Calculated properties

a Nb$_{6}$C$_{5}$ contact to InGaP$_{2}$ (110) was studied in r2SCAN, where its interfacial energy equals 0.93 J/m². Within r2SCAN+U+rVV10, BiCrI$_{6}$ (space group C2) is found to have a magnitude of the Cr quadrupole coupling constant of 1.78 MHz and a maximum chromium nuclear quadrupole resonance (NQR) frequency of 0.888 MHz. Within r2SCAN, Ti$_{4}$Rh$_{7}$Si$_{6}$ (space group Im$\bar{3}$m) is found to have a C$_{11}$ of 332 GPa, a C$_{12}$ of 145 GPa and a C$_{44}$ of 103 GPa. Within r2SCAN+U+rVV10, MnFeO$_{2}$(OH) (space group Cmc2$_{1}$) is found to have an enthalpy of formation of -1.7 eV per atom. Within LDA, KAsTe$_{2}$ (space group R3m) is found to have an enthalpy of formation of -0.4 eV per atom. Within r2SCAN, CaYZn$_{3}$ (space group Cmcm) is found to have an ω$_{p}$ of 4.01 eV, a v$_{F}$,rms of 4.20 ×10⁵ m/s, a λ × ρ$_{0}$ of 14.4 ×10⁻¹⁶ Ω m², a minimum plasma frequency of 1.97 eV, a plasma frequency along the direction where it is highest of 5.14 eV and a ρ$_{0λ}$ along the best axis of 10.1 ×10⁻¹⁶ Ω m². Within PBEsol, FePt$_{4}$Ni$_{3}$ (space group I4/mmm) is found to have an enthalpy of formation of -0.1 eV per atom. Within HSE06, GdBN$_{2}$ (space group R$\bar{3}$c) is found to have a calculated E$_{g}$ (direct) of 3.41 eV.